DFT results

r²SCAN gives TiSr4Ba2O8 in I4/mmm, No. 139 a cell volume (Z = 2) of 542.3 Å³ and a volume per atom of 18.08 Å³.
r²SCAN predicts that Zr4Na3Se7 in R3, No. 146 has a cell volume (hexagonal axes, Z = 3) of 907.2 Å³.
PBEsol predicts that SnTiS4 in P-4m2, No. 115 has a cell volume (Z = 1) of 119.6 Å³.
PET-MAD-S 1.6 (machine-learned potential) predicts that MgSr5O6 in C2/m, No. 12 has a cell volume of 381.6 Å³, a number of atoms in the cell of 24 and a volume per atom of 15.90 Å³.
r2SCAN+rVV10 predicts that Ge5Te6 in R-3m, No. 166 has a cell volume (hexagonal axes, 33 atoms) of 888.3 Å³.
r²SCAN predicts that TiS2 in Pnma, No. 62 has a cell volume (Z = 8) of 499.4 Å³.
PET-OMat-S (machine-learned potential) predicts that ZnNiBa4 in P4/mmm, No. 123 has a cell volume of 244.0 Å³, a number of formula units Z of 1 and a volume per atom of 40.66 Å³.
rSCAN predicts that Bi2S3 in R-3c, No. 167 has a cell volume (hexagonal axes) of 831.3 Å³ and a number of atoms in the cell of 30.
PBEsol predicts that SnFeSm in P4/nmm, No. 129 has a cell volume of 135.8 Å³, a number of formula units Z of 2 and a volume per atom of 22.63 Å³.
PBE predicts that NiPtSi in F-43m, No. 216 has a cell volume of 171.1 Å³ and a number of formula units Z of 4.
PBEsol gives CoCa4 in Pm-3m, No. 221 a cell volume of 161.2 Å³, a number of formula units Z of 1 and a volume per atom of 32.25 Å³.
PBE predicts that rhombohedral Sb in R-3m, No. 166 has a cell volume (hexagonal axes, 6 atoms) of 190.6 Å³.
PET-OMat (a learned potential that was trained on PBE), at its own relaxed structure and not DFT's gives monoclinic CuF2 in P21/c, No. 14 a cell volume of 72.54 Å³ and a number of atoms in the cell of 6.
rev-vdW-DF2 predicts that Mo4S3Se4Te in P3m1, No. 156 has a cell volume of 240.2 Å³ and a number of formula units Z of 1.
r²SCAN predicts that TiRbF5 in Imma, No. 74 has a cell volume of 460.3 Å³ and a number of formula units Z of 4.
PBEsol predicts that InRh2Li in Fm-3m, No. 225 has a cell volume (Z = 4) of 232.5 Å³.